Calculations on chalcopyrite CuBSe2 in #122 with r²SCAN yield an optical transition energy (median) of 5.031 eV.